Computed values

When Ca2ZnSnO5 in Cmc21 is calculated with r2SCAN, the zinc electric field gradient (Vzz) is 1.90 ×10²¹ V/m², the quadrupole asymmetry parameter for zinc is 0.84, the unsigned quadrupole coupling constant (QCC) of Zn is 5.61 MHz, the Zn NQR frequency ν_NQR (highest line) is 1.52 MHz, the tin electric field gradient (Vzz) is -8.97 ×10²¹ V/m² and the quadrupole asymmetry parameter for tin is 0.90.
We ran r2SCAN on HfV2Ta6C6 in No. 71 (biaxially strained by -2.4% in the (010) plane) and found that its E(ε) − E(0) is 22.89 meV atom⁻¹ and its avg. in-plane stress (+ = tension) is -12.79 GPa.
We ran r2SCAN on zinc-blende SnGe and found that its frequency of the most intense Raman mode is 236 1/cm.
When Mg2Sn2Bi in No. 11 is calculated with HSE06, the calculated electronic band gap is 0.00 eV.
We ran r2SCAN on Ti6MoBi2 in P-62m (remark: With all its spins parallel, the crystal lies 4.0 meV per spin above this order in r2SCAN, which is far less than in the model. So its spins don't follow the model, and none of these values can be relied on) and found that its Curie-Weiss temperature θCW is -76 K.
We ran BEEF-vdW on CsCl-type InLa and found that its volume is 31.6 Å3/atom.
We ran r2SCAN on Pb4HgS3Se2 in No. 107 and found that its ρ is 7.966 g/cm³, its ⟨dNN⟩ is 2.853 Å, its a is 4.242 Å, its lattice parameter c is 29.73 Å and its average distance from the Hg site to its 6 nearest neighbors is 2.931 Å.
We ran HSE12s on Ta2NbIr in No. 225 (remark: without LO-TO splitting) and found that its maximum zone-center phonon frequency (no LO-TO splitting) is 249 1/cm.
We ran r2SCAN on Fe2Ge in No. 189 and found that its width of the energy range where the principal components of Re ε differ in sign is 0.00 eV and its mean ε2 over 800–2500 nm (interband only, no Drude term) is 45.
When Sc3Cu2Ga7 in No. 166 is calculated with r2SCAN, the orbital-resolved DOS at EF for Sc 3d (eV⁻¹ per Sc atom) is 0.75, the orbital-resolved DOS at EF for Cu 3d (eV⁻¹ per Cu atom) is 0.055, the orbital-resolved DOS at EF for Ga 4s (eV⁻¹ per Ga atom) is 0.021 and the orbital-resolved DOS at EF for Ga 4p (eV⁻¹ per Ga atom) is 0.14.
We ran r2SCAN on TaPb2 in Fddd (+3% uniaxial strain along [010]) and found that its a is 5.786 Å, its lattice parameter b is 10.29 Å, its lattice parameter c is 19.72 Å, its ρ is 13.47 g/cm³, its ⟨dNN⟩ is 2.973 Å and its min. Pb–1NN distance is 2.948 Å.
We ran HSE06 on C9H12N2O3 in No. 2 and found that its calculated smallest valence-to-conduction band separation at the same k-point is 4.52 eV and its calculated band gap with SOC is 4.52 eV.
We ran r2SCAN on Sr3Cu2Si3 in No. 63 and found that its ρ is 4.13 g/cm³, its energy above the lowest-energy combination of other phases is 59 meV atom⁻¹, its atomization energy per atom is 3.79 eV atom⁻¹ and its DOS at the Fermi level is 0.51 per eV per atom.
When PbBiIO6 in No. 149 is calculated with HSE06, the calculated smallest valence-to-conduction band separation at the same k-point is 3.22 eV, the calculated band gap with SOC is 2.64 eV and the calculated lowest direct bandgap including spin-orbit interaction is 2.83 eV.
When HfTa2Fe3 in P4/mmm is calculated with r2SCAN, the rigidity modulus is 74.0 GPa, the Young's modulus (Y) is 196 GPa, the Poisson's ratio (μ) is 0.33, the ρ is 13.2 g/cm³, the bulk modulus under hydrostatic loading is 187 GPa and the Ranganathan–Ostoja-Starzewski anisotropy index is 0.20.
We ran r2SCAN on YCo4Ga8 in I4/mmm and found that its number of 4d electrons per yttrium atom in filled states is 2.3, its EF-referenced center of mass of the occupied Y 4d partial DOS is -2.97 eV, its number of 3d electrons per cobalt atom in filled states is 7.9, its EF-referenced center of mass of the occupied Co 3d partial DOS is -2.06 eV, its number of 4s electrons per gallium atom in filled states is 1.0 and its EF-referenced center of mass of the occupied Ga 4s partial DOS is -7.11 eV.